DFT results

compound; functional; remark; result
Cmcm ZrSi2(010) on Pbcn CaNb2O6(010); r2SCAN+rVV10; this method failed a lab check: work of separation; work of separation per unit area 2.22 J m-2
P4/mmm TiAl(101) on Pm-3m NiAl(110); r2SCAN+rVV10; -; "work of separation per unit area 3.28 J m-2; shortest nearest-neighbour distance across the interface 2.36 angstrom; ΔΦ (TiAl relative to NiAl) -0.54 eV"
ZrOS (100) [P2_13] covered by ThOS (001) [P4/nmm]; r2SCAN+rVV10; -; "work of separation per unit area 1.61 J m-2; shortest nearest-neighbour distance across the interface 2.45 angstrom; potential step due to the interface dipole -0.95 eV"
Pb(001) on Pt2Si(101) (ThH2 structure); r2SCAN+rVV10; -; "interface separation energy 1.72 J m-2; interfacial work of adhesion (bounded above by 2γ of the metal) 0.93 J m-2; contact angle 0 degrees; equilibrium interfacial distance d_0 2.06 angstrom"
As2Te3 (001) [C2/m] covered by SnO2 (100) [P4_2/mnm]; r2SCAN+rVV10; -; "work of separation per unit area 0.318 J m-2; shortest nearest-neighbour distance across the interface 2.89 angstrom; potential step due to the interface dipole 1.23 eV"
SrAu2O4 (110) [I4_1/a] covered by CaF2 (111) [Fm-3m]; r2SCAN+rVV10; -; "work of separation per unit area 0.919 J m-2; shortest nearest-neighbour distance across the interface 2.03 angstrom; potential step due to the interface dipole -0.604 eV"
GeSb2Te4 (0001) [R-3m] covered by Ag5SbS4 (110) [Cmc2_1]; r2SCAN+rVV10; -; "work of separation per unit area 0.27 J m-2; shortest nearest-neighbour distance across the interface 2.93 angstrom; potential step due to the interface dipole 0.18 eV"
AgInTe2 (110) [I-42d] covered by La2Zr2O7 (110) [Fd-3m]; r2SCAN+rVV10; -; "work of separation per unit area 0.41 J m-2; shortest nearest-neighbour distance across the interface 2.08 angstrom; potential step due to the interface dipole -1.11 eV"
NbAs (101) [I4_1md] covered by PtSe2 (0001) [P-3m1]; r2SCAN+rVV10; -; "work of separation per unit area 1.26 J m-2; shortest nearest-neighbour distance across the interface 2.54 angstrom; ΔΦ (PtSe2 relative to NbAs) 0.48 eV"
bilayer Sb2Se2S; r2SCAN+rVV10; this method failed a lab check: work of separation; separation energy per unit area 0.295 J m-2
MoSe2 (0001) [P6_3/mmc] covered by InGaAs2 (100) [P-4m2] [zincblende (110)], coincidence cell 2; r2SCAN+rVV10; -; "work of separation per unit area 0.285 J m-2; shortest nearest-neighbour distance across the interface 3.46 angstrom; potential step due to the interface dipole 0.00452 eV"
LaScO3 (001) [Pnma] covered by K2Te (110) [Fm-3m]; r2SCAN+rVV10; -; "work of separation per unit area 0.683 J m-2; shortest nearest-neighbour distance across the interface 2.78 angstrom; potential step due to the interface dipole -0.457 eV"
F-43m AlAs(110) on I4/mmm Ca4Bi2O(001); r2SCAN+rVV10; -; "work of separation per unit area 0.43 J m-2; shortest nearest-neighbour distance across the interface 2.89 angstrom; potential step due to the interface dipole 0.82 eV"
ZrB12 (111) [Fm-3m] covered by YPd3 (111) [Pm-3m]; r2SCAN+rVV10; -; "work of separation per unit area 4.19 J m-2; shortest nearest-neighbour distance across the interface 2.35 angstrom"
BaHBr (001) [P4/nmm] covered by PrSF (001) [P4/nmm]; r2SCAN+rVV10; -; "work of separation per unit area 0.25 J m-2; shortest nearest-neighbour distance across the interface 3.37 angstrom; potential step due to the interface dipole 0.17 eV"
CdZnTe2 (001) [P-4m2] [zincblende (100)] covered by PbTiO3 (100) [P4mm]; r2SCAN+rVV10; -; "work of separation per unit area 0.63 J m-2; shortest nearest-neighbour distance across the interface 1.99 angstrom; potential step due to the interface dipole -0.92 eV"
Sr3BiN (100) [Pm-3m] covered by CaMnO3 (010) [Pnma], coincidence cell 3; r2SCAN+rVV10; -; "work of separation per unit area 2.24 J m-2; shortest nearest-neighbour distance across the interface 1.68 angstrom"
CuCrO2 (11-20) [R-3m] covered by Ru (10-10) [P6_3/mmc]; r2SCAN+rVV10; this method failed a lab check: work of separation; work of separation per unit area 2.62 J m-2
Y (0001) bonded to B-ended TiB2 (0001) (aluminium diboride structure); r2SCAN+rVV10; -; "interface separation energy 5.10 J m-2; interfacial work of adhesion (bounded above by 2γ of the metal) 2.42 J m-2; contact angle 0 degrees; equilibrium interfacial distance d_0 1.95 angstrom"
Cu (100) [Fm-3m] covered by Ti5Al2C3 (0001) [R-3m], coincidence cell 3; r2SCAN+rVV10; -; "work of separation per unit area 4.28 J m-2; shortest nearest-neighbour distance across the interface 2.55 angstrom; ΔΦ (Ti5Al2C3 relative to Cu) 0.284 eV"
Na (110) bonded to Bi2O3 (010) (bismite structure); r2SCAN+rVV10; "the interface didn't stay intact; this method failed its lab check"; "interface separation energy 1.34 J m-2; interfacial work of adhesion (bounded above by 2γ of the metal) 0.53 J m-2; contact angle 0 degrees"
K2S (110) [Fm-3m] covered by Sc2Te3 (001) [Fddd]; r2SCAN+rVV10; -; "work of separation per unit area 0.76 J m-2; shortest nearest-neighbour distance across the interface 2.35 angstrom; potential step due to the interface dipole 1.70 eV"
Ba2ZnN2 (101) [I4/mmm] covered by CdS (10-10) [P6_3mc]; r2SCAN+rVV10; -; "work of separation per unit area 1.26 J m-2; shortest nearest-neighbour distance across the interface 2.24 angstrom; potential step due to the interface dipole 3.87 eV"
GaAs (111)A [F-43m] covered by MgBr2 (0001) [P-3m1], coincidence cell 2; r2SCAN+rVV10; -; "work of separation per unit area 0.254 J m-2; shortest nearest-neighbour distance across the interface 3.30 angstrom; potential step due to the interface dipole -0.491 eV"
ZnGeO3 (0001) [R-3] covered by VH2 (111) [Fm-3m]; r2SCAN+rVV10; this method failed a lab check: work of separation; work of separation per unit area 0.99 J m-2
Im-3m W(110) on Ia-3 Sc2O3(110); r2SCAN+rVV10; this method failed a lab check: work of separation; work of separation per unit area 1.81 J m-2
ZnV2O6 (001) [C2/m] covered by MgV2O6 (001) [C2/m], coincidence cell 2; r2SCAN+rVV10; -; "work of separation per unit area 1.74 J m-2; shortest nearest-neighbour distance across the interface 2.11 angstrom; potential step due to the interface dipole 0.0620 eV"
NbSi2 (0001) [P6_222] covered by PtSe2 (0001) [P-3m1]; r2SCAN+rVV10; -; "work of separation per unit area 1.10 J m-2; shortest nearest-neighbour distance across the interface 2.48 angstrom; ΔΦ (PtSe2 relative to NbSi2) 0.870 eV"
CdSe (10-10) [P6_3mc] covered by ScB2 (0001) [P6/mmm]; r2SCAN+rVV10; this method failed a lab check: work of separation; work of separation per unit area 1.82 J m-2
W (110) bonded to In2O3 (0001) (corundum structure); r2SCAN+rVV10; this method failed a lab check: a work of adhesion's change between two substrates; "interface separation energy 2.21 J m-2; interfacial work of adhesion (bounded above by 2γ of the metal) 2.21 J m-2; contact angle 116 degrees"
Fd-3m Y2Ti2O7(110) on F-43m CdS(110); r2SCAN+rVV10; -; "work of separation per unit area 0.497 J m-2; shortest nearest-neighbour distance across the interface 2.19 angstrom; potential step due to the interface dipole -0.793 eV"
CuInSe2 (110) [I-42d] covered by SrZrO3 (001) [Pnma]; r2SCAN+rVV10; -; "work of separation per unit area 1.03 J m-2; shortest nearest-neighbour distance across the interface 1.94 angstrom; potential step due to the interface dipole -1.04 eV"